Simulation summary

| formula | space group | functional | vibrational entropy (50 K) [J/(mol K)] | vibrational entropy (100 K) [J/(mol K)] | vibrational entropy (200 K) [J/(mol K)] | vibrational entropy (298 K) [J/(mol K)] | vibrational entropy (600 K) [J/(mol K)] | vibrational entropy (1000 K) [J/(mol K)] |
|---|---|---|---|---|---|---|---|---|
| Nb₃SBr₇ | P3m1, #156 | r²SCAN+rVV10 | 44 | 134 | 278 | 377 | 562 | 701 |